When Rh2Al2Si (space group P-3m1) (on the lattice of Co2Al2Si) is calculated with mBEEF, the DOS within ~0.2 eV of EF is 0.322 states/eV per atom.
When PdS2O6F2 (space group P-3) is calculated with r2SCAN+rVV10, the effective density of states in the valence band at room temperature is 4.1e+20 cm⁻³, the ΔE to next VB (same spin) is 0.24 eV and the energy separation between the spin-up and spin-down valence-band maxima is 0.64 eV.
When Ca3N2(20-1) surface (space group C2/m) is calculated with r²SCAN, the surface ionization potential (IP) is 2.1 eV.
We ran r2SCAN+rVV10 on Pt3P4 (space group P-1) and found that its cell volume per atom is 16 Å3/atom.
We ran SCAN on Mg4CdSnS6 (space group P2/m) and found that its cell volume per atom is 19 Å3/atom.
When LaYCN2O2 (space group P3m1) (at 15 GPa) is calculated with HSE, the lowest optical phonon frequency at Γ (imaginary shown as negative) is 102.0 cm⁻¹.
When C14H12ClN5 (space group P-1) is calculated with r2SCAN+rVV10, the occupation n_2p per C atom is 2.6, the occupied C 2p band centre relative to the VBM is -5.30 eV, the occupation n_1s per H atom is 0.6, the occupied H 1s band centre relative to the VBM is -6.46 eV, the occupation n_2p per N atom is 3.6 and the occupied N 2p band centre relative to the VBM is -4.73 eV.
When RhCuB (space group Fdd2) is calculated with r²SCAN, the enthalpy of formation is -0.2 eV per atom.
We ran HSE on Na5InO4 (space group Pmmn) and found that its calculated energy gap is 3.3 eV.
When KAm(SO4)2 (space group P-1) is calculated with r²SCAN, the cell volume per atom is 13 Å3/atom.
When ordered RbI0.125Br0.5Cl0.375 (space group R-3m) is calculated with r2SCAN+rVV10, the hole effective mass mh* in the (001) plane is 8.8 m0 and the hole effective mass along c is 3.2 m0.
When Nb3V8Mo (space group P3m1) is calculated with r²SCAN, the minimum V–V interatomic distance is 2.48 Å, the first-neighbor distance r(Nb–V) is 2.86 Å and the first-neighbor distance r(V–Mo) is 2.86 Å.
When K4IrO4 (space group C2/m) is calculated with r²SCAN, the ΔE_hull is 0.0 meV atom⁻¹, the cohesive energy per atom is 3.83 eV per atom, the calculated density is 4.02 g/cm^3 and the spin-orbit-corrected formation energy per atom is -1.399 eV per atom.
When Sc2Ti5O13 (space group P-1) is calculated with r²SCAN, the bulk modulus B is 191 GPa.
When HfTiPd (space group I4mm) is calculated with r²SCAN, the cell volume per atom is 18 Å3/atom.
We ran r2SCAN shifted to the HSE06 gap on Lu2Mo3O12 (space group P-421m) and found that its photon energy hν at the 1 per micron onset of direct absorption is 5.16 eV, its calculated absorption threshold measured from the band-gap energy is 0.17 eV, its photon energy hν at the 10 per micron onset of direct absorption is 5.50 eV, its direct optical absorption coefficient α at λ = 589 nm is 0.00 per μm and its ideal solar cell efficiency for a 0.5 μm thick absorber with direct absorption only is 0.0 %.
When the point defect H_{i}^{×} in Ga5AlAs2Sb4 (space group Pmm2) (24-atom cell, from the pure elements) is calculated with r²SCAN, the defect formation energy is 1.5 eV.
When CaLaNi2P2 (space group P-3m1) is calculated with r²SCAN, the EF-referenced center of mass of the occupied P 3p partial DOS is -3.39 eV.
When an Ag(001) coating on B-terminated TiB2(0001) (aluminium diboride structure) is calculated with r2SCAN+rVV10, the work of separation is 2.87 J m-2, the metal–substrate work of adhesion Wa (not exceeding 2σ_metal) is 2.59 J m-2, the contact angle is 0 ° and the interfacial spacing d is 2.10 Å.
We ran r²SCAN on Li3La5Ti6Nb2O26(001) surface (space group P2) and found that its surface energy σ is 0.7 J m-2.
We ran r²SCAN on TmNi3Ga2 (space group P6/mmm) and found that its 400–700 nm absorption cross section per volume of a sphere in water in the small-particle limit is 20 μm²/μm³ and its 700–1350 nm absorption cross section per volume of a sphere in water in the small-particle limit is 4.6 μm²/μm³.
When SrNi2Ga2 (space group I4/mmm) is calculated with r²SCAN, the cell volume per atom is 18 Å3/atom.
When BaLu2S4 (space group Pnma) is calculated with r²SCAN, the constant-volume specific heat (Cv, 298 K) is 0.265 J/(g K).
We ran r²SCAN on SrPdP (space group Pmc21) and found that its enthalpy of formation is -1.1 eV per atom.